C9H9ClO3 [P21, No. 4] was studied in r2SCAN+rVV10, where its elastic modulus c44 equals 4.1 GPa, its elastic modulus c55 equals 10.1 GPa, its elastic modulus c66 equals 4.3 GPa, its elastic modulus c15 equals 1.4 GPa, its elastic modulus c25 equals -3.3 GPa and its elastic modulus c35 equals 2.7 GPa. The (111) facet of HfSnO4 [P2/c, No. 13] (against: InP) was studied in HSE06, as a correction to r2SCAN (remark: about 0.3 eV less on a face of like energy), where its surface HSE06 ionization potential equals 8.60 eV and its E_vac − E_C (HSE06) equals 3.39 eV. Within hybrid DFT (HSE06), alpha-FeO(OH) is found to have a computed smallest valence-to-conduction band separation at the same k-point of 3.32 eV. BaCd2O3 [Pmmn, No. 59] was studied in DFT (r2SCAN), where its hole effective mass along the a axis equals 0.49 m₀, its hole effective mass along [001] equals 6.6 m₀ and its hole mass along the b-axis equals 6.8 m₀. ScAlCO [R-3m, No. 166] was studied in r2SCAN + SOC (remark: The undoped crystal's own electrons and holes change the coefficient by 10 μV/K or more up to 10¹⁸ per cm³ at 600 K and up to 10¹⁹ at 900 K, and the second set's often at heavier doping and lower temperature too. Those values hang on the gap, and on giving electrons and holes the same relaxation time. r2SCAN usually makes a gap too narrow. HSE06 gives these bands a gap of 1.18 eV), where its S (undoped, τ ∝ 1/DOS, 300 K) equals -46 μV/K, its S (undoped, τ ∝ 1/DOS, 600 K) equals 92 μV/K and its S (undoped, τ ∝ 1/DOS, 900 K) equals 118 μV/K. LiRhF4 [Cmmm, No. 65] was studied in HSE06+D3(BJ) (remark: doubtful), where its CBM effective mass equals 7.24 m₀. Within DFT (r2SCAN), Sc4Co2NiGa [R-3m, No. 166] is found to have an absorptive part of the interband relative permittivity at 0.5 eV of 48, an absorptive part of the interband relative permittivity at 0.75 eV of 45, an absorptive part of the interband relative permittivity at 1 eV of 28, an absorptive part of the interband relative permittivity at 1.25 eV of 21, an absorptive part of the interband relative permittivity at 1.5 eV of 17 and an absorptive part of the interband relative permittivity at 2 eV of 15. Within DFT (r2SCAN), YPd2Zn [Pmma, No. 51] is found to have a formation energy of -0.71 eV per atom. Within DFT (r2SCAN), TiNbMoZn [P4mm] is found to have a titanium electric field gradient (V_zz) of 0.78 ×10²¹ V/m², an asymmetry parameter η of the Ti EFG tensor of 0.00, a Ti quadrupolar coupling constant C_Q (absolute value) of 4.66 MHz, a highest Ti NQR frequency of 0.999 MHz, a niobium electric field gradient (V_zz) of 4.41 ×10²¹ V/m² and an asymmetry parameter η of the Nb EFG tensor of 0.00. HfZrAl2 [P4/mmm] was studied in DFT (r2SCAN), where its average interband dielectric loss factor ε″ over the 800–2500 nm band equals 26. Within r2SCAN+rVV10, Sb2SeS2 [C2/m] is found to have an E(VB) − E(VB−1) of 0.09 eV. Holes in K4ZnP2 [R-3m] was studied in HSE06 + SOC, where its thermoelectric power (TEP) at 300 K with doping of 1e+18 per cubic centimetre equals 759 μV/K, its thermoelectric power (TEP) at 300 K with doping of 1e+19 per cubic centimetre equals 561 μV/K, its thermoelectric power (TEP) at 300 K with doping of 1e+20 per cubic centimetre equals 363 μV/K and its thermoelectric power (TEP) at 300 K with doping of 1e+21 per cubic centimetre equals 166 μV/K. The (100) facet of KAgCuSbS4 [I-4, No. 82] was studied in r2SCAN+rVV10, where its surface ionisation energy equals 5.10 eV. Within r2SCAN+rVV10 with HSE06 band edges, Hf2TiS6 [C2/m, No. 12] (remark: only lower bounds) is found to have a depth of the n-type pinning level below E_C of -0.45 eV. NaGdTi2O6 [Cmcm, No. 63] was studied in DFT (r2SCAN), where its largest local moment equals 6.90 μB, its spontaneous magnetization equals 0.00 T and its min(E_non-FM) − E_FM equals -1 meV per magnetic atom. Zr4VGa3 [I4/mcm, No. 140] was studied in DFT (r2SCAN), where its 4p orbital population per Ga atom (occupied states) equals 2.5 and its E_F-referenced center of mass of the occupied Ga 4p partial DOS equals -2.10 eV. Substitutional germanium on the phosphorus site (Ge_{P}) in BaSi2P2 [P42mc, No. 105] (in the growth that favours it most) was studied in r2SCAN with HSE06 band edges, where its defect formation energy at the valence band maximum (q = +1) equals 1.30 eV, its defect formation energy at the valence band maximum (q = 0) equals 1.16 eV and its defect formation energy at the valence band maximum (q = -1) equals 1.77 eV. Cd2Pt3O8 [R-3m] was studied in DFT (r2SCAN), where its energy above the convex hull equals 0.0 meV/atom, its atomization energy per atom equals 4.11 eV per atom, its theoretical density equals 9.29 g cm⁻³ and its DFT+SOC formation energy equals -0.909 eV per atom. InGaGe2Te [Imma, No. 74] was studied in r2SCAN+rVV10, where its energy relative to competing phases equals 55 meV/atom and its density of states at the Fermi level equals 0.05 per eV per atom. K2TeBr6 [P4/mnc] was studied in r2SCAN+rVV10, where its avg. Bader vol. (K) equals 23.3 Å3, its avg. Bader vol. (Te) equals 19.3 Å3 and its avg. Bader vol. (Br) equals 38.2 Å3. Within r2SCAN with HSE06 band edges, substitutional lithium on the magnesium site (Li_{Mg}) in ordered Mg0.5Zn0.5S [P-4m2, No. 115] is found to have an emission linewidth at 300 K for electron capture by the 0 charge state of 0.43 eV. Within DFT (r2SCAN), RbKPbO3 [C2/c, No. 15] is found to have a CBM effective mass of 0.53 m₀. Within DFT (r2SCAN), Y4RuGa [C2/c] is found to have a net magnetic moment μ of 0.10 μB/atom. The (110) surface of Ti2Pt [Fd-3m] was studied in DFT (r2SCAN), where its surface energy σ equals 2.20 J m⁻². BaSrCdSb2 [Cmc21, No. 36] was studied in r2SCAN+rVV10, where its energy above the convex hull equals 0.0 meV/atom, its atomization energy per atom equals 3.30 eV per atom, its theoretical density equals 5.51 g cm⁻³ and its DFT+SOC formation energy equals -1.080 eV per atom. the orthorhombic BaPdS2(010)/tetragonal NdOBr(001) interface was studied in r2SCAN+rVV10, where its interfacial work of separation equals 0.26 J m⁻², its d_min (film–substrate) equals 3.48 Å and its interface dipole potential step ΔV equals -0.12 eV. AuRhS2 [R-3m] was studied in DFT (PBEsol) (remark: doubtful), where its average high-frequency dielectric constant equals 14.56 and its isotropically averaged refractive index n(λ → ∞) equals 3.816. Within r2SCAN+rVV10, AgInCr4Te8 [F-43m, No. 216] is found to have a magnetic moment on the silver atom of -0.05 μB and a magnetic moment on the chromium atom of 3.15 μB. Within DFT (r2SCAN), MgAg3Zn2 [Cmmm, No. 65] is found to have a partial DOS of Ag 4d states at E_F per eV and Ag atom of 0.028 and a partial DOS of Zn 3d states at E_F per eV and Zn atom of 0.004. Within DFT (r2SCAN), AuSbAs2 [I-42d, No. 122] is found to have a theoretical density of 7.179 g cm⁻³, a mean nearest-neighbor separation of 2.564 Å, a unit-cell edge length a of 6.014 Å, a c lattice constant of 11.99 Å and a mean Au-site bond distance (CN = 4) of 2.525 Å. Within DFT (r2SCAN), BaZrS3 [Pm-3m] (remark: doubtful) is found to have an average high-frequency dielectric constant of 8.514 and an isotropically averaged refractive index n(λ → ∞) of 2.918. Within r2SCAN+rVV10, F-43m BAs(110) on R-3m CuAlO2(01-12) is found to have an interfacial work of separation of 0.486 J m⁻², a d_min (film–substrate) of 1.47 Å and an interface dipole potential step ΔV of 0.731 eV.